Calculated properties

A V$_{\mathrm{P}}$ center in ZnCaBaP$_2$ (Cmc2$_1$) (crystallographic site 4a located at 0, 0.45, 0.51) was studied in r2SCAN+rVV10 with HSE06 band edges (remark: further charges may be stable), where its emission width at 300 K (electron capture at charge +2) equals 0.30 eV.
Within r2SCAN with HSE06 band edges, interstitial P in alpha-Si3N4 (P31c) (remark: further charges may be stable) is found to have a transition level above valence band (+3/+2) of 0.66 eV, a transition level below conduction band (+3/+2) of 5.48 eV, a transition level above valence band (+2/+1) of 1.98 eV, a transition level below conduction band (+2/+1) of 4.16 eV, a transition level above valence band (+1/0) of 2.53 eV and a transition level below conduction band (+1/0) of 3.61 eV.
Within r2SCAN shifted to the HSE06 gap, In$_5$Gd$_3$O$_{12}$ (Ia$\bar{3}$d) is found to have an onset of direct absorption at 10 per μm of 4.39 eV, a direct absorption at 589 nm of 0.00 per μm and an efficiency of an ideal solar cell 0.5 μm thick by direct absorption of 0.5 %.
Sr3La4O9 (R3) was studied in r2SCAN, where its mean phonon frequency (Sr) equals 127 cm-1, its mean phonon frequency (La) equals 137 cm-1 and its mean phonon frequency (O) equals 303 cm-1.
Pm-3m MgAu(110) on Pnma TiSi(001), fit 2 was studied in r2SCAN+rVV10, where its work of separation equals 1.95 J/m², its shortest distance across equals 2.46 Å and its contact potential equals 0.146 eV.
Yb$_3$NaK$_2$S$_6$ (C2/m) was studied in PBEsol, where its formation energy equals -1.62 eV/atom.
Within r2SCAN, Al$_5$Pt$_3$La$_2$ (Cmc2$_1$) is found to have a states at the Fermi level per eV per atom of its element (La 5d) of 0.75, a states at the Fermi level per eV per atom of its element (La 4f) of 0.10, a states at the Fermi level per eV per atom of its element (Pt 5d) of 0.20 and a states at the Fermi level per eV per atom of its element (Al 3p) of 0.46.
Ba$_8$SbAs$_3$Br$_4$ (R$\bar{3}$m) was studied in r2SCAN+rVV10, where its electrons per atom (filled shells, Ba 5p) equals 6.0, its band centre from the valence band top (filled shells, Ba 5p) equals -13.07 eV, its electrons per atom (filled shells, Sb 5s) equals 1.8, its band centre from the valence band top (filled shells, Sb 5s) equals -7.21 eV, its electrons per atom (filled shells, Sb 5p) equals 5.0 and its band centre from the valence band top (filled shells, Sb 5p) equals -0.39 eV.
Within r2SCAN+rVV10, Rb2PtAs2 (Cmcm) is found to have a mean Bader basin volume (Rb) of 28.9 Å³, a mean Bader basin volume (Pt) of 24.9 Å³ and a mean Bader basin volume (As) of 33.4 Å³.
Ir$_6$NiCo$_5$ (Immm) was studied in r2SCAN, where its states at the Fermi level per eV per atom of its element (Co 3d) equals 0.63, its states at the Fermi level per eV per atom of its element (Ni 3d) equals 0.61 and its states at the Fermi level per eV per atom of its element (Ir 5d) equals 0.78.
A N$_{\mathrm{O}}$ center in V$_2$Zn$_4$O$_9$ (P2$_1$) (crystallographic site 2a located at 0.01, 0.18, 0.08) was studied in r2SCAN with HSE06 band edges, where its unpaired electrons (charge +1) equals 0.00, its unpaired electrons (charge 0) equals 1 and its unpaired electrons (charge -1) equals 0.00.
Ag on Bi's site in rhombohedral AgBiSe2 (R-3m) was studied in HSE06 (remark: further charges may be stable), where its transition level above valence band (0/-1) equals 0.00 eV, its transition level below conduction band (0/-1) equals 0.72 eV, its transition level above valence band (-1/-2) equals 0.00 eV and its transition level below conduction band (-1/-2) equals 0.72 eV.
Pd$_5$Sr$_6$O$_{15}$ (C2) was studied in r2SCAN, where its energy above hull equals 10 meV/atom, its cohesive energy equals 4.63 eV/atom and its density equals 5.99 g/cm³.
Within r2SCAN with spin–orbit coupling, C$_{12}$H$_{22}$N$_6$O$_{10}$ (P$\bar{1}$) is found to have a valence spin splitting of 0.00 meV, a valence spin splitting coefficient α of 0.00 eV Å, a conduction spin splitting of 0.00 meV and a conduction spin splitting coefficient α of 0.00 eV Å.
Within r2SCAN+rVV10, Cmcm Fe3Al2Si4(010) on Fm-3m Cu(110) is found to have a work of separation of 3.83 J/m², a shortest distance across of 2.44 Å and a contact potential of -0.380 eV.
Within BEEF-vdW, Al$_2$Ni$_3$Si (P4/mmm) is found to have a volume of 11.8 Å³/atom.
Sc$_2$OSeF$_2$ (R$\bar{3}$m) was studied in PBEsol, where its calculated smallest direct gap equals 1.905 eV.
Within r2SCAN+rVV10, Ca$_2$PI(0001) [R$\bar{3}$m] with a LuNbO$_4$(22$\bar{1}$) [C2/c] overlayer is found to have a work of separation of 0.62 J/m², a shortest distance across of 2.44 Å and an interface dipole of 0.04 eV.
Within r2SCAN shifted to the HSE06 gap, astrakhanite-type Na$_2$Cd(SO$_4$)$_2$·4H$_2$O is found to have a refractive index at long wavelengths of 1.53, an electronic permittivity of 2.34, a refractive index at 589 nm of 1.54, a birefringence at long wavelengths of 0.010, a birefringence at 589 nm of 0.011 and a Abbe number of 79.
Re$_6$P$_{13}$ (R$\bar{3}$) was studied in r2SCAN, where its states at the Fermi level per eV per atom of its element (Re 5d) equals 0.84 and its states at the Fermi level per eV per atom of its element (P 3p) equals 0.13.
Within r2SCAN, Mn$_2$TiB$_4$ (Immm) is found to have a colour CIELAB (L*) of 78, a colour CIELAB (a*) of 1, a colour CIELAB (b*) of 5 and a colour CIELAB (C*) of 5.
Electrons in MoTe2 (P-6m2) was studied in HSE06 with spin–orbit coupling, where its Seebeck coefficient at 900 K (doping 1e+18 per cm³) equals -700 μV/K, its Seebeck coefficient at 900 K (doping 1e+19 per cm³) equals -555 μV/K, its Seebeck coefficient at 900 K (doping 1e+20 per cm³) equals -359 μV/K and its Seebeck coefficient at 900 K (doping 1e+21 per cm³) equals -171 μV/K.
K2CuZnSb2 (P-6m2) was studied in r2SCAN+rVV10, where its volume equals 29.6 Å³/atom.
Ga$_5$InN$_3$As$_3$ (P3m1) was studied in PBEsol, where its density of states within about 0.4 eV of the Fermi level equals 0.189 states/eV per atom.
Rh$_6$NiCr (P4/mmm) was studied in r2SCAN, where its volume equals 13.3 Å³/atom.
BaAu2Br8 (I422) was studied in r2SCAN+rVV10, where its quadrupole coupling size (Br) equals 445 MHz and its highest NQR line (Br) equals 224 MHz.
Within r2SCAN with HSE06 band edges, Mn on Ti's site in Ti3O3N2 (Cm) (site 2a at 0.73 0 0.89) (remark: further charges may be stable) is found to have a transition level below conduction band (+3/+1) of 2.30 eV, a transition level above valence band (+1/0) of 1.15 eV, a transition level below conduction band (+1/0) of 1.83 eV, a transition level above valence band (0/-1) of 2.23 eV and a transition level below conduction band (0/-1) of 0.75 eV.
Within HSE06 with spin–orbit coupling, electron transport in Mo$_2$GaLiO$_8$ (P$\bar{1}$) (remark: The electrons are so heavy that they may hop rather than move in bands, which the calculation assumes) is found to have a Seebeck coefficient at 300 K (doping 1e+18 per cm³) of -744 μV/K, a Seebeck coefficient at 300 K (doping 1e+19 per cm³) of -545 μV/K, a Seebeck coefficient at 300 K (doping 1e+20 per cm³) of -347 μV/K and a Seebeck coefficient at 300 K (doping 1e+21 per cm³) of -151 μV/K.
amorphous Co$_{0.59}$B$_{0.3}$Fe$_{0.11}$ was studied in r2SCAN (remark: a learned potential made the glass), where its density equals 7.94 g/cm³.
ZnGaAlO4 (Imma) was studied in r2SCAN, where its vibrational free energy (50 K) equals 76 meV/atom, its vibrational free energy (100 K) equals 76 meV/atom, its vibrational free energy (200 K) equals 70 meV/atom, its vibrational free energy (298 K) equals 57 meV/atom, its vibrational free energy (600 K) equals -14 meV/atom and its vibrational free energy (1000 K) equals -164 meV/atom.
Cd$_4$SiGeO$_8$ (F$\bar{4}$3m) was studied in HLE16, where its hole mass (harmonic mean over directions) equals 1.666 m_e.
Within r2SCAN, silver(II) sulfate (P$\bar{1}$) is found to have an elastic constant (C11) of 52.3 GPa, an elastic constant (C12) of 15.5 GPa, an elastic constant (C13) of 37.7 GPa, an elastic constant (C22) of 50.2 GPa, an elastic constant (C23) of 27.0 GPa and an elastic constant (C33) of 63.6 GPa.